First-principles data

compound  symmetry  functional  vibrational entropy (50 K) [J/(mol K)]  vibrational entropy (100 K) [J/(mol K)]  vibrational entropy (200 K) [J/(mol K)]  vibrational entropy (298 K) [J/(mol K)]  vibrational entropy (600 K) [J/(mol K)]  vibrational entropy (1000 K) [J/(mol K)]
CrGeS3  P21/m  r2SCAN+rVV10  10.0  35.5  90.5  132.5  214.5  277.5
silver gallium germanium sulfide (AgGaGeS4)  I-4, no. 82  DFT (r2SCAN)  31.5  79.8  161.0  220.5  335.3  422.8
C10H22MgO2  C2/c, no. 15  r2SCAN+rVV10  38  105  228  326  595  882
B2 La3 N3 Ni2  I4/mmm, no. 139  DFT (r2SCAN)  16  65  164  240  396  518
C4H6CdClN2O4P  P-1, no. 2  r2SCAN+rVV10  27  80  179  258  452  636
Mg5 S1 Se4  Immm, no. 71  DFT (r2SCAN)  22  94  224  314  482  608
La1 Nb1 O12 P2 S1  Cc, no. 9  DFT (r2SCAN)  34  99  218  316  544  740
AlSiTe  R-3m  r2SCAN+rVV10  11.1  30.0  63.0  87.6  136.5  174.0
As2 O6 Sr1  P6_3/mcm, no. 193  DFT (r2SCAN)  8.1  33.3  91.8  146.7  273.6  381.6
PdTiF6  R-3  DFT (r2SCAN)  16.8  56.8  134.4  196.0  321.6  420.0
Pd2 Si2 Th1  I4/mmm, no. 139  DFT (r2SCAN)  20.5  61.0  125.0  169.5  253.0  316.0
Bi2 Mg1 Te4  R-3m, no. 166  r2SCAN+rVV10  66.5  152.6  262.5  329.7  450.8  539.7
Ba4 Mg1 N6 Si2  Fddd, no. 70  DFT (r2SCAN)  38  108  224  315  510  667
Mg2 S8 Ti1 Y3  R-3m, no. 166  DFT (r2SCAN)  31  111  274  395  626  802
K2Sn2Si2O7  P-3m1  DFT (r2SCAN)  27  90  200  289  476  630
tetragonal perovskite PbVO3  -  r2SCAN+U  12.0  34.5  79.5  115.5  192.0  253.0
Hf2FePtSb2  I-42d  DFT (r2SCAN)  19.2  69.6  151.8  207.0  309.0  384.6
Ge1 P2 S6  R3, no. 146  r2SCAN+rVV10  19.8  67.5  158.4  229.5  371.7  483.3
Se3 Sn2 Te1  Pm, no. 6  r2SCAN+rVV10  39.0  100.2  189.0  246.0  348.6  424.2
F6 Mg1 W1  R-3, no. 148  r2SCAN+U  17.6  58.4  136.0  197.6  324.0  422.4
rock-salt scandium monoselenide (ScSe)  Fm-3m, no. 225  DFT (r2SCAN)  7.6  24.8  52.2  70.6  104.6  129.8
LaV(PO4)2  C2  r2SCAN+U  14  53  133  203  365  504
Be2 N3 P1  Cmc2_1, no. 36  DFT (r2SCAN)  0.0  2.4  17.4  40.2  109.2  175.8
aluminium monoxycarbide (Al2CO)  R-3m, no. 166  DFT (r2SCAN)  0.4  5.6  26.0  48.4  103.2  150.4